DFT results

At the LDA level, InGaTe$_{2}$ (P$\bar{3}$m1) shows a unit cell volume of 254.7 Å³, a number of formula units Z of 2 and a volume per atom of 31.84 Å³.

According to MACE-MPA-0+D3(BJ) (machine-learned potential), In$_{8}$Te$_{2}$Se$_{3}$S$_{3}$ (P3m1) has a unit cell volume of 484.1 Å³ and a number of formula units Z of 1.

According to r2SCAN, Ba$_{2}$MgB$_{2}$S$_{6}$ (C2/m) has a unit cell volume of 499.1 Å³ and a number of formula units Z of 2.

According to r²SCAN-L, Co$_{6}$PdNi (Pmm2) has a cell volume (Z = 1) of 90.67 Å³.

According to PBEsol, AgF$_{2}$ (silver difluoride) (P2$_{1}$/c) has a unit-cell volume (Z = 2) of 89.73 Å³ and a volume per atom of 14.95 Å³.

According to MACE-MPA-0 (machine-learned potential), Ta$_{3}$WGe$_{3}$ (R3m) has a unit cell volume (hexagonal axes, 21 atoms) of 356.3 Å³ and a volume per atom of 16.96 Å³.

At the r²SCAN+SOC level, Rb$_{2}$SCl$_{6}$ (Fm$\bar{3}$m) shows a unit cell volume of 985.6 Å³ and a number of atoms in the cell of 36.

At the BEEF-vdW level, BiIn2LaTe6 (Cm) shows a unit cell volume (20 atoms) of 750.7 Å³.